Zr4RuPt in No. 97, wavelength: 633, thickness: 10 by DFT-r2SCAN -> yellowness b* 2, chroma C* 2, share of sunlight that a flat surface absorbs 38 %, transmittance of daylight through a film 10 nm thick 19 %, width of the hyperbolic range of photon energy 0.00 eV, contrast of the reflectance between polarisations at 633 nm 1 points
Mg2Cd in I4/mmm, wavelength: 633, thickness: 10 by DFT-PBEsol -> yellowness b* 0.00, chroma C* 1, share of sunlight that a flat surface absorbs 10 %, transmittance of daylight through a film 10 nm thick 24 %, width of the hyperbolic range of photon energy 0.00 eV, contrast of the reflectance between polarisations at 633 nm 3 points
Ba2PdTe4 in No. 71, wavelength: 633, thickness: 10 by DFT-PBEsol -> yellowness b* -2, chroma C* 3, share of sunlight that a flat surface absorbs 64 %, share of daylight that a film 10 nm thick passes 51 %, width of the hyperbolic range of photon energy 1.07 eV
La4H9 in No. 123, wavelength: 633, thickness: 10 by r2SCAN+rVV10 -> yellowness b* 23, chroma C* 25, share of sunlight that a flat surface absorbs 67 %, transmittance of daylight through a film 10 nm thick 62 %, width of the hyperbolic range of photon energy 0.15 eV, contrast of the reflectance between polarisations at 633 nm 2 points
BaPbSn4 in No. 191, wavelength: 800, thickness: 10 by DFT-PBEsol -> yellowness b* 0.00, chroma C* 1, share of sunlight that a flat surface absorbs 27 %, transmittance of daylight through a film 10 nm thick 15 %, width of the hyperbolic range of photon energy 0.00 eV, contrast of the reflectance between polarisations at 800 nm 29 points
NbMo5 in P-3m1, wavelength: 633, thickness: 10 by DFT-r2SCAN -> yellowness b* 0.00, chroma C* 1, share of sunlight that a flat surface absorbs 33 %, transmittance of daylight through a film 10 nm thick 14 %, width of the hyperbolic range of photon energy 0.00 eV, contrast of the reflectance between polarisations at 633 nm 1 points
Ba3N4 in C2, wavelength: 633, thickness: 10 by DFT-r2SCAN -> yellowness b* 17, chroma C* 17, share of sunlight that a flat surface absorbs 48 %, transmittance of daylight through a film 10 nm thick 71 %, width of the hyperbolic range of photon energy 1.37 eV, contrast of the reflectance between polarisations at 633 nm 45 points
K2Cu3Se3 in P-62m, wavelength: 633, thickness: 10 by DFT-r2SCAN -> yellowness b* -16, chroma C* 16, share of sunlight that a flat surface absorbs 64 %, transmittance of daylight through a film 10 nm thick 96 %, width of the hyperbolic range of photon energy 1.08 eV, contrast of the reflectance between polarisations at 633 nm 11 points
RbPt2B2 in No. 12, wavelength: 633, thickness: 10 by DFT-PBEsol -> yellowness b* -11, chroma C* 11, share of sunlight that a flat surface absorbs 70 %, transmittance of daylight through a film 10 nm thick 78 %, width of the hyperbolic range of photon energy 0.85 eV, contrast of the reflectance between polarisations at 633 nm 4 points
CdIn2 in No. 139, wavelength: 4000, thickness: 10 by DFT-r2SCAN -> yellowness b* 0.00, chroma C* 0.00, share of sunlight that a flat surface absorbs 9 %, transmittance of daylight through a film 10 nm thick 16 %, width of the hyperbolic range of photon energy 0.00 eV, contrast of the reflectance between polarisations at 4000 nm 0 points
D024 TiPt3 in P63/mmc, wavelength: 633, thickness: 10 by DFT-r2SCAN -> yellowness b* -5, chroma C* 5, share of sunlight that a flat surface absorbs 39 %, transmittance of daylight through a film 10 nm thick 9 %, width of the hyperbolic range of photon energy 0.00 eV, contrast of the reflectance between polarisations at 633 nm 0 points
BaMg2In2 in I4/mmm, wavelength: 300, thickness: 10 by DFT-PBEsol -> yellowness b* 6, chroma C* 7, share of sunlight that a flat surface absorbs 40 %, transmittance of daylight through a film 10 nm thick 31 %, width of the hyperbolic range of photon energy 0.00 eV, contrast of the reflectance between polarisations at 300 nm 5 points
Sc2SCl2 in No. 164, wavelength: 633, thickness: 10 by DFT-PBEsol -> yellowness b* -4, chroma C* 4, share of sunlight that a flat surface absorbs 47 %, share of daylight that a film 10 nm thick passes 48 %, width of the hyperbolic range of photon energy 1.14 eV
Li2Cd2Zn in No. 166, wavelength: 250, thickness: 10 by DFT-PBEsol -> yellowness b* 3, chroma C* 4, share of sunlight that a flat surface absorbs 29 %, transmittance of daylight through a film 10 nm thick 30 %, width of the hyperbolic range of photon energy 0.00 eV, contrast of the reflectance between polarisations at 250 nm 3 points
CaAuZn2P2 in No. 194, wavelength: 633, thickness: 10 by DFT-PBEsol -> yellowness b* -7, chroma C* 7, share of sunlight that a flat surface absorbs 61 %, share of daylight that a film 10 nm thick passes 30 %, width of the hyperbolic range of photon energy 0.22 eV
LuCoNi3P2 in Pmn21, wavelength: 633, thickness: 10 by DFT-r2SCAN -> yellowness b* 10, chroma C* 11, share of sunlight that a flat surface absorbs 43 %, transmittance of daylight through a film 10 nm thick 32 %, width of the hyperbolic range of photon energy 0.00 eV, contrast of the reflectance between polarisations at 633 nm 7 points
Li2Sb in P-62m, wavelength: 555, thickness: 10 by DFT-PBEsol -> yellowness b* 7, chroma C* 8, share of sunlight that a flat surface absorbs 53 %, contrast of the reflectance between polarisations at 555 nm 35 points
CaMg3Pd2 in No. 191, wavelength: 532, thickness: 10 by DFT-PBEsol -> yellowness b* 23, chroma C* 23, share of sunlight that a flat surface absorbs 26 %, transmittance of daylight through a film 10 nm thick 57 %, width of the hyperbolic range of photon energy 0.00 eV, contrast of the reflectance between polarisations at 532 nm 25 points
Ca2MgTl3 in No. 164, wavelength: 555, thickness: 10 by DFT-PBEsol -> yellowness b* 9, chroma C* 10, share of sunlight that a flat surface absorbs 24 %, transmittance of daylight through a film 10 nm thick 41 %, width of the hyperbolic range of photon energy 0.00 eV, contrast of the reflectance between polarisations at 555 nm 4 points
LiAuSb in F-43m, wavelength: 633, thickness: 10 by DFT-PBEsol -> yellowness b* 30, chroma C* 40, share of sunlight that a flat surface absorbs 37 %, share of daylight that a film 10 nm thick passes 73 %, width of the hyperbolic range of photon energy 0.00 eV